Computed values

Q: What does MACE-MPA-0+D3(BJ) (machine-learned potential) give for orthorhombic Bi₂S₃?
A: The unit cell volume is 487.5 Å³ and the number of atoms in the cell is 20.

Task: estimate the r2SCAN result for BaThRe4Si4C2 (P4/mmm).
Answer: unit cell volume (Z = 1) 194.5 Å³